1. SbTe(0001) surface (P3̄m1): RPBE ΔE_CO* (RPBE) 0.01 eV, ΔE_COOH* (RPBE) 1.16 eV, DFT-RPBE adsorption energy of CO relative to that of COOH -1.15 eV
2. UCrC2 (Pnma), (111) surface: RPBE ΔE_CO* (RPBE) -1.69 eV